Simulation summary

We ran DFT (r2SCAN) on FeAuAl₂ in P4/mmm and found that its real dielectric function ε1(633 nm) is -4.6 and its ε2 at 633 nm is 22.
We ran DFT (r2SCAN) on Sc₃Ru₃BP₂ in P-62m and found that its real dielectric function ε1(633 nm) is 13 and its ε2 at 633 nm is 28.
When Nb₂W₃ in I4/mmm is calculated with DFT (r2SCAN), the real dielectric function ε1(633 nm) is -2.9 and the ε2 at 633 nm is 25.